Calculated properties

When LiGe2N3 (Cmc21) is calculated with DFT (r2SCAN), the C44 is 102 GPa, the C55 is 80.4 GPa and the C66 is 82.1 GPa.
We ran DFT (r2SCAN) on La2Ni2Zn3Al (Cm) and found that its C11 is 97.3 GPa, its C12 is 55.7 GPa, its C13 is 51.3 GPa, its C22 is 137 GPa, its C23 is 81.2 GPa and its C33 is 107 GPa.
We ran DFT (r2SCAN) on ScP3O9 (Cc) and found that its C46 is 4.4 GPa.
When Y6BiAs2Te3 (C2/m) is calculated with r2SCAN+rVV10, the C11 is 150 GPa, the C12 is 23.8 GPa, the C13 is 30.3 GPa, the C22 is 126 GPa, the C23 is 60.9 GPa and the C33 is 117 GPa.
When Ti2WSi2 (P4/mbm) is calculated with DFT (r2SCAN), the C11 is 374 GPa, the C12 is 155 GPa, the C13 is 113 GPa, the C33 is 258 GPa, the C44 is 145 GPa and the C66 is 137 GPa.
When Pd4InSb3 (Imm2) is calculated with DFT (r2SCAN), the C44 is 57.5 GPa, the C55 is 17.0 GPa and the C66 is 55.9 GPa.
When BaMn(PO4)ClF (P21/c) is calculated with r2SCAN+U, the C11 is 105 GPa, the C12 is 42.8 GPa, the C13 is 49.4 GPa, the C22 is 155 GPa, the C23 is 83.6 GPa and the C33 is 172 GPa.
We ran DFT (r2SCAN) on Y5Ge3 (P63/mcm) and found that its C11 is 168 GPa, its C12 is 42.5 GPa, its C13 is 34.2 GPa, its C33 is 120 GPa and its C44 is 50.4 GPa.
When NiCoO3 (P-1) is calculated with r2SCAN+U, the C45 is -0.3 GPa, the C46 is 2.7 GPa and the C56 is -3.7 GPa.
When BaPt(CN)4·4H2O (C2/c) is calculated with r2SCAN+rVV10, the C11 is 53.1 GPa, the C12 is 26.4 GPa, the C13 is 21.2 GPa, the C22 is 56.6 GPa, the C23 is 18.6 GPa and the C33 is 39.3 GPa.
We ran DFT (r2SCAN) on LiSr2Fe2N3 (C2/c) and found that its C46 is -15.7 GPa.
When C7H7CuINO2 (P21/c) is calculated with r2SCAN+rVV10, the C44 is 10.8 GPa, the C55 is 5.9 GPa, the C66 is 11.2 GPa, the C15 is 1.0 GPa, the C25 is 1.0 GPa and the C35 is 6.1 GPa.
We ran DFT (r2SCAN) on Ru2OF5 (P3121) and found that its C11 is 99.3 GPa, its C12 is 10.3 GPa, its C13 is 52.2 GPa, its C33 is 124 GPa, its C44 is 69.9 GPa and its C14 is -33.1 GPa.
We ran DFT (r2SCAN) on ScHf3Al8 (R3m) and found that its C11 is 252 GPa, its C12 is 50.9 GPa, its C13 is 56.6 GPa, its C33 is 245 GPa, its C44 is 106 GPa and its C14 is 7.8 GPa.
When LaRu2GeC (Cmcm) is calculated with DFT (r2SCAN), the C11 is 221 GPa, the C12 is 114 GPa, the C13 is 133 GPa, the C22 is 298 GPa, the C23 is 106 GPa and the C33 is 254 GPa.
We ran DFT (r2SCAN) on CaIrPtSi2 (P4/nmm) and found that its C11 is 243 GPa, its C12 is 111 GPa, its C13 is 114 GPa, its C33 is 218 GPa, its C44 is 64.1 GPa and its C66 is 81.5 GPa.
When Sr2CaIn2Bi4 (C2/m) is calculated with r2SCAN+rVV10, the C11 is 54.5 GPa, the C12 is 25.3 GPa, the C13 is 18.7 GPa, the C22 is 49.7 GPa, the C23 is 31.4 GPa and the C33 is 26.5 GPa.
We ran r2SCAN+U on Ca2VWO6 (P21/c) and found that its C46 is -2.0 GPa.
When LaRhPdGe2 (P4/nmm) is calculated with DFT (r2SCAN), the C11 is 197 GPa, the C12 is 85.5 GPa, the C13 is 105 GPa, the C33 is 172 GPa, the C44 is 61.6 GPa and the C66 is 58.0 GPa.
We ran DFT (r2SCAN) on NaPt3O4 (Pm-3n) and found that its C11 is 327 GPa, its C12 is 167 GPa and its C44 is 68.0 GPa.
We ran r2SCAN+rVV10 on MnSnSe4 (P2/m) and found that its C11 is 110 GPa, its C12 is 29.9 GPa, its C13 is 17.5 GPa, its C22 is 107 GPa, its C23 is 12.9 GPa and its C33 is 28.4 GPa.
When Rb4MgF6 (R-3c) is calculated with DFT (r2SCAN), the C11 is 50.5 GPa, the C12 is 20.3 GPa, the C13 is 16.1 GPa, the C33 is 78.5 GPa, the C44 is 15.6 GPa and the C14 is -1.6 GPa.
We ran DFT (r2SCAN) on Sc2RhSi2 (C2/m) and found that its C44 is 80.8 GPa, its C55 is 75.4 GPa, its C66 is 91.2 GPa, its C15 is 0.6 GPa, its C25 is 5.5 GPa and its C35 is 10.1 GPa.
When YSc4O (Cmcm) is calculated with DFT (r2SCAN), the C11 is 82.4 GPa, the C12 is 48.3 GPa, the C13 is 43.6 GPa, the C22 is 124 GPa, the C23 is 25.3 GPa and the C33 is 180 GPa.